The (0 0 1) surface of orthorhombic Pd4ZnSi [Pnma] was studied in RPBE, where its specific surface energy equals 1.09 J/m^2.
the fluorite-type NiSi2(110)/cubic KMgF3(100) interface was studied in r²SCAN+rVV10 (remark: this method failed a lab check: work of separation), where its ideal work of separation (W_sep) equals 0.351 J/m^2.